Compound, Symmetry, System, Method, Result, experiment
Ge2SeS, Pmc21, -, r2SCAN+rVV10, vibrational entropy (50 K) 20.0 J/(mol K); vibrational entropy (100 K) 54.4 J/(mol K); vibrational entropy (200 K) 108.8 J/(mol K); vibrational entropy (298 K) 145.2 J/(mol K); vibrational entropy (600 K) 212.8 J/(mol K); vibrational entropy (1000 K) 263.2 J/(mol K), -
Sc3Co2Zn9 intermetallic, Immm, -, r²SCAN, energy above hull 57 meV/atom; cohesive energy 2.74 eV/atom; states at Fermi level 0.53 per eV per atom; unenhanced Sommerfeld coefficient 17.5 mJ/(mol K²); density 6.48 g/cm³, -
scandium molybdenum boride (ScMoB3), Cmcm, -, r²SCAN, energy above hull 40 meV/atom; cohesive energy 6.40 eV/atom; states at Fermi level 0.18 per eV per atom; unenhanced Sommerfeld coefficient 2.10 mJ/(mol K²); density 5.79 g/cm³, -
rhodium copper boride (Rh4Cu2B3), Amm2, -, r²SCAN, energy above hull 16 meV/atom; cohesive energy 5.64 eV/atom; states at Fermi level 0.28 per eV per atom; unenhanced Sommerfeld coefficient 5.85 mJ/(mol K²); density 9.61 g/cm³, -
PrMnO3, Pnma, -, r²SCAN, energy above hull 0.0 meV/atom; states at Fermi level 0.10 per eV per atom; unenhanced Sommerfeld coefficient 1.20 mJ/(mol K²); density 6.81 g/cm³; net moment without 4f moments 4 μB per formula unit, -
strontium chromium germanide (SrCr6Ge6), Amm2, -, r²SCAN, energy above hull 40 meV/atom; cohesive energy 3.64 eV/atom; states at Fermi level 0.31 per eV per atom; unenhanced Sommerfeld coefficient 9.5 mJ/(mol K²); density 6.42 g/cm³, -
manganese(III) sulphate (Mn2(SO4)3), R-3, -, r2SCAN+U, isochoric heat capacity (50 K) 44 J/(mol K); isochoric heat capacity (100 K) 114 J/(mol K); isochoric heat capacity (200 K) 209 J/(mol K); isochoric heat capacity (298 K) 270 J/(mol K); isochoric heat capacity (600 K) 362 J/(mol K); isochoric heat capacity (1000 K) 398 J/(mol K), -
CoBi intermetallic, P63/mmc, -, PET-OMAD-S (machine-learned potential), entropy at 298.15 K 76.20 J/(mol K), -
rubidium protactinium uranium sulfide (Rb3Pa3US8), R-3m, -, r2SCAN+rVV10, energy above hull 58 meV/atom; cohesive energy 5.34 eV/atom; states at Fermi level 0.49 per eV per atom; unenhanced Sommerfeld coefficient 17.1 mJ/(mol K²); density 5.48 g/cm³; formation energy with spin-orbit coupling -1.750 eV/atom, -
chromium molybdenum arsenide (CrMoAs2), Pmc21, "(010) face, 6.2 Å film", PBEsol+DMFT, electronic heat capacity coefficient γ 6.808 mJ/(mol K²), -
niobium metal (Nb), Fddd, -0.75% biaxial strain in the (010) plane, PBEsol+DMFT, electronic heat capacity coefficient γ 2.885 mJ/(mol K²), "unstrained Nb (bcc, Im-3m): Sommerfeld coefficient = 7.79 mJ/(mol K²)"
PdNiInBi, P4mm, -, PBEsol+DMFT, electronic heat capacity coefficient γ 5.964 mJ/(mol K²), -